Computed values

crystal; space group; system; theory; remark; result
Si2Te3I2; P-4, tetragonal; -; r²SCAN+D4; -; "ρ_calc 4.14 g cm⁻³; decomposition energy ΔE_d (compound minus competing phases) 39 meV/atom"
C13H9Cu2N3O4; Pc, monoclinic; -; r²SCAN+rVV10; -; theoretical minimum vertical gap between the valence and conduction bands 1.62 eV
Y2IrB10; Pbam, orthorhombic; -; DFT-r2SCAN; -; "principal EFG component V_zz at the Y site 3.08 ×10²¹ V/m²; η_Q(Y) 0.18"
SrCaGa2Sn2; P63/mmc, hexagonal; Mössbauer signal from 119Sn nuclei; DFT-r2SCAN; -; "Sn isomer shift relative to CaSnO3 or SnO2 1.92 mm/s; Sn quadrupole splitting 0.81 mm/s; principal EFG component V_zz at the Sn site -9.79 ×10²¹ V/m²; η_Q(Sn) 0.00"
YAg4Au; F-43m, cubic; -; DFT-r2SCAN; -; electronic density of states at the Fermi level N(E_F) 0.52 per eV per atom
Sc4FeIr3; I4/mmm, tetragonal; -; DFT-r2SCAN; metallic, and in good metals electrons carry most of the heat; "ratio of bulk to shear moduli (K/G) 2.11; longitudinal sound velocity v_L 4.98 km s⁻¹; shear wave velocity 2.68 km s⁻¹; v_m 3.00 km s⁻¹; characteristic Debye temperature Θ 350 K; κ_L,min 0.88 W m-1 K-1"
Cs2Pb2I2Cl3Br; Amm2, orthorhombic; -; DFT-PBEsol; -; lowest zone-center optical phonon frequency (negative if imaginary) 12.33 cm⁻¹
Sc2S3 (discandium trisulfide); R-3, rhombohedral; -; DFT-r2SCAN; -; "Bader volume averaged over Sc sites 10.1 Å³; Bader volume averaged over S sites 29.5 Å³"
Fm-3m YB12(110) deposited on Fd-3m Lu2Sn2O7(110); -; -; r²SCAN+rVV10 with HSE06 band edges; this method failed a lab check: a barrier's change between two metals on one substrate; "Schottky barrier height for electrons 1.22 eV; Schottky barrier height for holes 3.23 eV"
LaNiGe3; I4mm, tetragonal; -; DFT-r2SCAN; -; volume per atom 18.8 A^3/atom
Ti6Ru7Al16; Fm-3m, cubic; neutral missing Ru atom (v_Ru) (site 1 of 2), 29-atom cell; MGGAC; -; electronic density of states near the Fermi level (within about 0.4 eV) 0.675 states/eV per atom
MgNiO2; I41/amd; -; r²SCAN+U; -; "electron mass m* in the basal (ab) plane 1.6 mₑ; electron effective mass along the c axis 14 mₑ"